Calculated properties

B<sub>3</sub>P<sub>2</sub>As (I-4m2) / GFN1-xTB (tight binding) / cell volume 148.0 Å³ / number of atoms in the cell 12
Cs2Ca2PAs (P21/m) / MACE-MPA-0 (machine-learned potential) / cell volume 424.3 Å³ / number of formula units Z 2
α-gadolinium(III) sulfide / PBEsol / cell volume 425.0 Å³ / number of formula units Z 4
SnPb4SSe4 (C2/m) / optB88-vdW / cell volume (Z = 2) 599.3 Å³
Nb2Ru2CN (Pm) / HSE06 / cell volume 74.03 Å³ / number of atoms in the cell 6
La2ZnSi3 (P6/mmm) / r2SCAN / cell volume 262.7 Å³ / number of formula units Z 2
hcp osmium / r2SCAN / cell volume 27.89 Å³ / number of atoms in the cell 2 / volume per atom 13.94 Å³
CaFe<sub>2</sub>SiP (I4mm) / PET-OMat-S (machine-learned potential) / cell volume 147.3 Å³ / number of formula units Z 2
RuO2 (P42/mnm) / RPBE / cell volume 65.31 Å³ / number of atoms in the cell 6
LaRuSi3 (Cmmm) / r2SCAN / cell volume (Z = 4) 388.2 Å³
Sr<sub>2</sub>OTe (Cmcm) / SevenNet-0+D3(BJ) (machine-learned potential) / cell volume 446.9 Å³ / number of formula units Z 4 / volume per atom 27.93 Å³
MnCo<sub>3</sub> (Pm-3m) / OFR2 (remark: doubtful) / cell volume 42.67 Å³ / number of atoms in the cell 4 / volume per atom 10.67 Å³
LuMgPd2 (P4/mmm) / PBEsol / cell volume 70.48 Å³ / number of atoms in the cell 4
TlAlSiO<sub>4</sub> (Pnma) / r2SCAN / cell volume 421.7 Å³ / number of formula units Z 4
simple cubic Ge (Pm-3m) / PET-MAD-S 1.6 (machine-learned potential) / cell volume 19.13 Å³ / number of atoms in the cell 1
HfZr<sub>2</sub>TiN<sub>4</sub> (Cmmm) / MACE-MPA-0 (machine-learned potential) / cell volume 184.6 Å³ / number of atoms in the cell 16
MoRe<sub>2</sub>As<sub>7</sub> (Cmce) / r2SCAN+rVV10 / cell volume (Z = 8) 1350 Å³
TiNi<sub>2</sub>Si<sub>2</sub> (I4/mmm) / r2SCAN+rVV10 / cell volume (10 atoms) 126.4 Å³
YPd<sub>4</sub>Al (Cmmm) / r2SCAN / cell volume (12 atoms) 208.2 Å³ / volume per atom 17.35 Å³
Mn<sub>2</sub>FeGe<sub>3</sub> (Cmmm) / PET-OMat-S (machine-learned potential) / cell volume (12 atoms) 178.4 Å³
Cu3Ni (Pmm2) / r2SCAN / cell volume 44.60 Å³ / number of formula units Z 1
CaZr<sub>2</sub>Pd<sub>9</sub> (P4/mmm) / r2SCAN / cell volume (Z = 1) 196.3 Å³
Rb<sub>2</sub>K<sub>2</sub>ZnBi<sub>2</sub> (R-3m) / PET-OMat-S (machine-learned potential) / cell volume (hexagonal axes, 21 atoms) 1024 Å³
indium monobismuthide (P4/nmm) / SevenNet-l3i5 (machine-learned potential) / cell volume (Z = 2) 125.6 Å³
CaIrO3-type sodium trifluorozincate / r2SCAN / cell volume 225.4 Å³ / number of formula units Z 4 / volume per atom 11.27 Å³
Ru<sub>2</sub>PtPd (P4/mmm) / HSE06 / cell volume 56.16 Å³ / number of formula units Z 1 / volume per atom 14.04 Å³
BaPr<sub>2</sub>PdO<sub>5</sub> (P4/mbm) / r2SCAN / cell volume (18 atoms) 275.6 Å³
Nb<sub>5</sub>NiAl<sub>2</sub> (I4/mcm) / PBEsol / cell volume 519.4 Å³ / number of formula units Z 4
TiWCN (I41md) / PBEsol / cell volume (16 atoms) 157.2 Å³
HfS2 (R-3m) / optB88-vdW / cell volume (hexagonal axes) 204.4 Å³ / number of formula units Z 3
Ca5Al2Bi6 (Pbam) / r2SCAN / cell volume 807.8 Å³ / number of atoms in the cell 26 / volume per atom 31.07 Å³
Ge<sub>3</sub>Sb<sub>4</sub> (P31c) / r2SCAN / cell volume 883.3 Å³ / number of atoms in the cell 28